First-principles data

| Formula | Space group | Functional | Result | experimental value |
|---|---|---|---|---|
| Ir3Ru2La8 | C2/m | r2SCAN meta-GGA | hull distance 47 meV per atom; cohesive energy (E_coh) 5.54 eV/atom; electronic DOS g(E_F) 0.53 per eV per atom; Sommerfeld constant without mass enhancement 16.4 mJ/(mol K²); density 7.82 g/cc; formation energy with SOC -0.486 eV/atom | - |
| GaSc3O | P6_3/mmc | r2SCAN meta-GGA | hull distance 28 meV per atom; cohesive energy (E_coh) 5.16 eV/atom; electronic DOS g(E_F) 0.59 per eV per atom; Sommerfeld constant without mass enhancement 6.95 mJ/(mol K²); density 4.41 g/cc | - |
| Al5PdSr | P4/mmm | r2SCAN meta-GGA | hull distance 173 meV per atom; cohesive energy (E_coh) 3.70 eV/atom; electronic DOS g(E_F) 0.26 per eV per atom; Sommerfeld constant without mass enhancement 4.20 mJ/(mol K²); density 4.00 g/cc | - |
| Zn4CuFe | Cmmm | r2SCAN meta-GGA | hull distance 73 meV per atom; cohesive energy (E_coh) 2.41 eV/atom; electronic DOS g(E_F) 0.30 per eV per atom; Sommerfeld constant without mass enhancement 4.26 mJ/(mol K²); density 8.07 g/cc | - |
| Ga3Au2La | C2/m | r2SCAN meta-GGA | hull distance 84 meV per atom; cohesive energy (E_coh) 3.80 eV/atom; electronic DOS g(E_F) 0.44 per eV per atom; Sommerfeld constant without mass enhancement 6.24 mJ/(mol K²); density 9.90 g/cc; formation energy with SOC -0.608 eV/atom | - |
| Al2Yb | Fd-3m | r2SCAN meta-GGA | hull distance 0.0 meV per atom; cohesive energy (E_coh) 3.56 eV/atom; electronic DOS g(E_F) 0.82 per eV per atom; Sommerfeld constant without mass enhancement 5.79 mJ/(mol K²); density 6.29 g/cc; formation energy with SOC -0.508 eV/atom | Sommerfeld coefficient = 17.01 mJ/(mol K²), density = 6.168 g/cm³ (X-ray density) |
| Sn3Pt4Ca2Sb | P-4m2 | r2SCAN meta-GGA | hull distance 98 meV per atom; cohesive energy (E_coh) 4.69 eV/atom; electronic DOS g(E_F) 0.41 per eV per atom; Sommerfeld constant without mass enhancement 9.6 mJ/(mol K²); density 9.85 g/cc; formation energy with SOC -0.741 eV/atom | - |
| La2RuPd3As4 | P-4m2 | r2SCAN meta-GGA | hull distance 88 meV per atom; cohesive energy (E_coh) 4.71 eV/atom; electronic DOS g(E_F) 0.31 per eV per atom; Sommerfeld constant without mass enhancement 7.3 mJ/(mol K²); density 8.55 g/cc | - |
| TiRh2Zn | P4/mmm | r2SCAN meta-GGA | hull distance 51 meV per atom; cohesive energy (E_coh) 5.06 eV/atom; electronic DOS g(E_F) 0.12 per eV per atom; Sommerfeld constant without mass enhancement 1.16 mJ/(mol K²); density 9.60 g/cc | - |
| LaAuAsO | P4/nmm | r2SCAN meta-GGA | hull distance 89 meV per atom; cohesive energy (E_coh) 5.10 eV/atom; electronic DOS g(E_F) 0.61 per eV per atom; Sommerfeld constant without mass enhancement 5.72 mJ/(mol K²); density 9.08 g/cc; formation energy with SOC -1.840 eV/atom | - |
| Y4Co4Ga | C2/m | r2SCAN meta-GGA | hull distance 56 meV per atom; cohesive energy (E_coh) 4.47 eV/atom; electronic DOS g(E_F) 0.60 per eV per atom; Sommerfeld constant without mass enhancement 12.78 mJ/(mol K²); density 6.21 g/cc | - |
| Li2SbSe3 | C2/m | r2SCAN meta-GGA | hull distance 33 meV per atom; cohesive energy (E_coh) 3.02 eV/atom; electronic DOS g(E_F) 0.28 per eV per atom; Sommerfeld constant without mass enhancement 4.02 mJ/(mol K²); density 4.82 g/cc; formation energy with SOC -0.803 eV/atom | - |
| AlFeHf | P-62m | r2SCAN meta-GGA | hull distance 125 meV per atom; cohesive energy (E_coh) 5.15 eV/atom; electronic DOS g(E_F) 0.85 per eV per atom; Sommerfeld constant without mass enhancement 6.03 mJ/(mol K²); density 9.12 g/cc; formation energy with SOC -0.279 eV/atom | - |
| Fe7CoSr7BaO24 | R3m | r2SCAN+U | hull distance 23 meV per atom; electronic DOS g(E_F) 0.12 per eV per atom; Sommerfeld constant without mass enhancement 11.6 mJ/(mol K²); density 5.72 g/cc | - |
| Ga4Ir2RhSr | R-3m | r2SCAN meta-GGA | hull distance 62 meV per atom; cohesive energy (E_coh) 4.71 eV/atom; electronic DOS g(E_F) 0.42 per eV per atom; Sommerfeld constant without mass enhancement 8.00 mJ/(mol K²); density 10 g/cc; formation energy with SOC -0.593 eV/atom | - |
| Sr3Ni6Si2P4 | Immm | r2SCAN meta-GGA | hull distance 63 meV per atom; cohesive energy (E_coh) 4.54 eV/atom; electronic DOS g(E_F) 0.56 per eV per atom; Sommerfeld constant without mass enhancement 19.7 mJ/(mol K²); density 5.30 g/cc | - |
| CrMnNa2Te4 | P2/m | r2SCAN+rVV10 | hull distance 22 meV per atom; cohesive energy (E_coh) 3.16 eV/atom; electronic DOS g(E_F) 0.27 per eV per atom; Sommerfeld constant without mass enhancement 5.12 mJ/(mol K²); density 5.24 g/cc; formation energy with SOC -0.719 eV/atom | - |
| Ga2ScSr | P4/mmm | r2SCAN meta-GGA | hull distance 76 meV per atom; cohesive energy (E_coh) 3.39 eV/atom; electronic DOS g(E_F) 0.50 per eV per atom; Sommerfeld constant without mass enhancement 4.68 mJ/(mol K²); density 4.85 g/cc | - |
| Bi3Te2Se | P-3m1 | r2SCAN+rVV10 | hull distance 1 meV per atom; cohesive energy (E_coh) 2.84 eV/atom; electronic DOS g(E_F) 0.04 per eV per atom; Sommerfeld constant without mass enhancement 0.54 mJ/(mol K²); density 7.98 g/cc; formation energy with SOC -0.223 eV/atom | - |
| WFeCo | Imma | r2SCAN meta-GGA | hull distance 254 meV per atom; cohesive energy (E_coh) 5.68 eV/atom; electronic DOS g(E_F) 1.11 per eV per atom; Sommerfeld constant without mass enhancement 7.86 mJ/(mol K²); density 13.25 g/cc; formation energy with SOC 0.115 eV/atom | - |
| La2Au2Zn15 | R-3m | r2SCAN meta-GGA | hull distance 13 meV per atom; cohesive energy (E_coh) 2.27 eV/atom; electronic DOS g(E_F) 0.34 per eV per atom; Sommerfeld constant without mass enhancement 15.2 mJ/(mol K²); density 8.68 g/cc; formation energy with SOC -0.343 eV/atom | - |
| Nb3Ta2Hf | P4/mmm | r2SCAN meta-GGA | hull distance 52 meV per atom; cohesive energy (E_coh) 6.88 eV/atom; electronic DOS g(E_F) 1.60 per eV per atom; Sommerfeld constant without mass enhancement 22.56 mJ/(mol K²); density 12.13 g/cc; formation energy with SOC 0.042 eV/atom | - |
| Al4ZnLa5 | P4/mmm | r2SCAN meta-GGA | hull distance 71 meV per atom; cohesive energy (E_coh) 3.92 eV/atom; electronic DOS g(E_F) 0.62 per eV per atom; Sommerfeld constant without mass enhancement 14.5 mJ/(mol K²); density 5.24 g/cc | - |
| Rh2RuCr3 | P4/mmm | r2SCAN meta-GGA | hull distance 66 meV per atom; cohesive energy (E_coh) 4.64 eV/atom; electronic DOS g(E_F) 1.08 per eV per atom; Sommerfeld constant without mass enhancement 15.36 mJ/(mol K²); density 9.48 g/cc | - |